Simulation summary

Formula & Symmetry & Method & Result \\
\hline
orthorhombic Ga₅N₄As & Imm2 & DFT (PBEsol) & unit cell volume (20 atoms) 262.1 Å³; volume per atom 13.11 Å³ \\
orthorhombic Pb₃Si₂C₃ & Fmm2 & TM & unit cell volume (32 atoms) 614.4 Å³ \\
La7GdO12 & I212121 & DFT (r2SCAN) & unit cell volume (Z = 4) 1445 Å³; volume per atom 18.06 Å³ \\
BeMg2CdTe4 & P-42m & DFT (PBEsol) & unit cell volume (8 atoms) 242.8 Å³ \\
orthorhombic ZrNbCN & Pmma & SevenNet-0 (machine-learned potential) & unit cell volume 95.42 Å³; number of atoms in the cell 8 \\
AlB2-type YB₂ & - & rev-vdW-DF2 & unit cell volume (Z = 1) 35.93 Å³ \\
tetragonal V₄Si & I4/m & DFT (r2SCAN) & unit cell volume 130.6 Å³; number of formula units Z 2 \\
orthorhombic SnPb₂TeO₄Br₂ & Amm2 & DFT (PBEsol) & unit cell volume (Z = 2) 392.1 Å³ \\
orthorhombic Cs₂CuAgO₂ & Fmmm & hybrid DFT (HSE06) & unit cell volume 1267 Å³; number of atoms in the cell 48 \\
hexagonal CuCmO₂ & P6₃/mmc & r²SCAN+U & unit cell volume (8 atoms) 134.8 Å³ \\
monoclinic MgCd₃S₂Te₂ & Cm & DFT (r2SCAN) & unit cell volume (16 atoms) 467.3 Å³ \\
trigonal In₄AsSb₃ & P3m1 & DFT (PBE) & unit cell volume 278.1 Å³; number of formula units Z 1 \\
hexagonal YPbAsI₂ & P6̄m2 & rVV10 & unit cell volume 223.4 Å³; number of formula units Z 1 \\
tetragonal CuHg₂AlSe₄ & I4̄2m & hybrid DFT (HSE06) & unit cell volume 407.6 Å³; number of formula units Z 2 \\
cubic Ta₃Pd & Pm3̄n & DFT (PBEsol) & unit cell volume 135.4 Å³; number of atoms in the cell 8 \\
Eu2PtCuAl4 & Amm2 & hybrid DFT (HSE06) & unit cell volume 340.8 Å³; number of atoms in the cell 16 \\
monoclinic Li₃Fe₂P₃O₈ & Pm & r²SCAN+U & unit cell volume 197.4 Å³; number of formula units Z 1 \\
cubic Co₃Fe & Pm3̄m & DFT (r2SCAN) & unit cell volume 44.20 Å³; number of atoms in the cell 4 \\
tetragonal ZrWO₅ & I4mm & DFT (PBEsol) & unit cell volume (Z = 2) 273.3 Å³; volume per atom 19.52 Å³ \\
LaPt2Al3 & P6/mmm & DFT (r2SCAN) & unit cell volume 111.5 Å³; number of formula units Z 1 \\
V3Mo2 & I4/mmm & r²SCAN+D3(BJ) & unit cell volume 138.4 Å³; number of atoms in the cell 10 \\
tetragonal Ba₂CuZnO₄ & P4/mmm & hybrid DFT (HSE06) & unit cell volume 141.2 Å³; number of formula units Z 1; volume per atom 17.64 Å³ \\
L12 AuPd₃ & - & DFT (PBE) & unit cell volume (4 atoms) 64.10 Å³ \\
rhombohedral Zn₆HgSe₃Te₄ & R3m & MACE-MPA-0 (machine-learned potential) & unit cell volume (hexagonal axes, Z = 3) 1183 Å³ \\
orthorhombic Pt₃In & Cmmm & r²SCAN+SOC & unit cell volume 130.4 Å³; number of atoms in the cell 8 \\
trigonal CaAl₂Si₂ & P3̄m1 & DFT (PBEsol) & unit cell volume 103.5 Å³; number of atoms in the cell 5 \\
monoclinic C₉H₈ClCoN₃O₃ & Cc & r²SCAN+rVV10 & unit cell volume 1088 Å³; number of atoms in the cell 100; volume per atom 10.88 Å³ \\
Sr4GeP & P4/mmm & DFT (r2SCAN) & unit cell volume 206.4 Å³; number of atoms in the cell 6; volume per atom 34.40 Å³ \\
orthorhombic Ti₂IrCo₅ & Amm2 & DFT (PBEsol) & unit cell volume (Z = 2) 186.8 Å³ \\
orthorhombic TaW₃Mo₄Ru₄Pt₄ & Immm & SevenNet-0 (machine-learned potential) & unit cell volume 494.7 Å³; number of formula units Z 2 \\
orthorhombic CaMnO₃ & Cmcm & LDA+U & unit cell volume (Z = 4) 313.1 Å³; volume per atom 15.66 Å³ \\
monoclinic Bi₂₃MoSe₃₀S₆ & Cm & r²SCAN+rVV10 & unit cell volume 3499 Å³; number of atoms in the cell 120 \\